First-principles data

Task: estimate the r2SCAN result for Ca2IrSn2 intermetallic (C2/m, no. 12).
Answer: bulk modulus 61 GPa

Q: What does r2SCAN give for GeF4 (I-43m, no. 217)?
A: The bulk modulus is 10 GPa.

Q: What does PET-OMat-S (machine-learned potential) give for Hf5Ag3 intermetallic (P4/mmm, no. 123)?
A: The bulk modulus is 108 GPa.

Task: estimate the r2SCAN result for SrBiO(BO3) (P21/c, no. 14).
Answer: bulk modulus 85 GPa

Q: What does r2SCAN+U give for BiMgFe2O6 (bismuth magnesium iron oxide) (R3, no. 146)?
A: The bulk modulus is 160 GPa.

Task: estimate the r2SCAN result for Bi2O2(SO3) (P1).
Answer: bulk modulus 49 GPa

Q: What does PBEsol give for AlB2P2Sb (P3m1, no. 156)?
A: The bulk modulus is 107 GPa.

Task: estimate the r2SCAN+rVV10 result for Li(XeF2)3(AsF6) (P21, no. 4).
Answer: bulk modulus 14 GPa

Task: estimate the r2SCAN result for MgIn4 intermetallic (P4/mmm, no. 123).
Answer: bulk modulus 44 GPa

Task: estimate the r2SCAN+rVV10 result for Y5SiTe4 (I4/m, no. 87).
Answer: bulk modulus 66 GPa

Q: What does r2SCAN give for Ag3MoO3F3 (R3, no. 146)?
A: The bulk modulus is 62 GPa.

Task: estimate the r2SCAN result for Sr2Mn2O4Te (Pnma, no. 62).
Answer: bulk modulus 72 GPa

Task: estimate the BLYP, Reuss's bound, as under hydrostatic pressure result for brucite (Mg(OH)2).
Answer: bulk modulus 15 GPa
Experimentally, it has a bulk modulus of 39.6 GPa (brucite).

Task: estimate the r2SCAN result for PbZrN2 (lead zirconium nitride) (R-3m, no. 166) (in the unit cell of CaZrN2).
Answer: bulk modulus 254 GPa

Task: estimate the r2SCAN result for SrMg2Pd2Sn2 (R-3m).
Answer: bulk modulus 60 GPa

Task: estimate the r2SCAN result for La2Pt8Ge (lanthanum platinum germanide) (Amm2, no. 38).
Answer: bulk modulus 172 GPa

Q: What does r2SCAN give for Hf3N2 (C2/m)?
A: The bulk modulus is 215 GPa.

Q: What does SevenNet-l3i5 (machine-learned potential) give for SrCaSe2S2 (Pnc2, no. 30)?
A: The bulk modulus is 44 GPa.

Task: estimate the r2SCAN result for GaAsO4 (Cmmm, no. 65).
Answer: bulk modulus 218 GPa

Task: estimate the PET-OMat-S+D3(BJ) (machine-learned potential) result for Mg2SnSiN4 (I-42m).
Answer: bulk modulus 154 GPa

Task: estimate the r2SCAN+U result for MnSn(BO3)2 (R-3, no. 148).
Answer: bulk modulus 153 GPa

Task: estimate the r2SCAN result for Ac3NpP2N8 (P-3m1, no. 164).
Answer: bulk modulus 152 GPa

Q: What does r2SCAN give for Ho3Co2Ge4 (C2/m)?
A: The bulk modulus is 102 GPa.

Task: estimate the r2SCAN result for Ge4SbPTe4 (R3m, no. 160).
Answer: bulk modulus 31 GPa

Task: estimate the r2SCAN+rVV10 result for ScRhGe (scandium rhodium germanide) (P-62m, no. 189).
Answer: bulk modulus 158 GPa

Q: What does BLYP, Reuss's bound, as under hydrostatic pressure give for Li2B4O7 (I41cd, no. 110)?
A: The bulk modulus is 39 GPa.

Q: What does HSE06 give for NbNi6Ge6 (niobium nickel germanide) (P6/mmm, no. 191)?
A: The bulk modulus is 180 GPa.

Q: What does r2SCAN give for A15 Ti3Au (spin-unpolarized)?
A: The bulk modulus is 149 GPa.

Task: estimate the r2SCAN result for Zr6RhZn5 intermetallic (Immm, no. 71).
Answer: bulk modulus 122 GPa

Q: What does r2SCAN give for Ca5Sn2Sb (calcium tin antimonide) (I4/mcm, no. 140)?
A: The bulk modulus is 37 GPa.

Q: What does r2SCAN give for LaAl11 intermetallic (I41/amd, no. 141)?
A: The bulk modulus is 81 GPa.

Q: What does PBEsol give for Mo5NbRh2 intermetallic (P-4m2, no. 115)?
A: The bulk modulus is 270 GPa.